First-principles data

r²SCAN with HSE06 band edges gives Mg on Cu's site in YCuW2O8 (P-1) (in the growth that favours it most) (remark: further charges may be stable) an E_form (E_F at midgap) of 1.03 eV.
HSE06 predicts that La4NiFe3O12 (P-1) has a calculated band-gap energy of 0.0 eV.
r²SCAN+rVV10 with HSE06 band edges gives V_Te in AgAl3As2Te2 (P-4m2) (optimal growth conditions for forming the defect) (remark: further charges may be stable) a formation energy in the +2 charge state with the Fermi level at the valence band maximum of 2.27 eV, a formation energy in the +1 charge state with the Fermi level at the valence band maximum of 1.63 eV, a formation energy in the 0 charge state with the Fermi level at the valence band maximum of 1.38 eV, a formation energy in the -1 charge state with the Fermi level at the valence band maximum of 2.13 eV and a formation energy in the -2 charge state with the Fermi level at the valence band maximum of 3.48 eV.
r²SCAN+U and PBEsol+U gives BaSr3Co4O12 (P1) a clamped-ion dielectric permittivity ε(∞) of 6.21, an ionic part of the relative permittivity of 11.4, a refr. index of 2.49, an optical birefringence of 0.777, a sub-bandgap reflectance of 0.183 and an electronic polarizability of 38.0 Å³ per formula unit.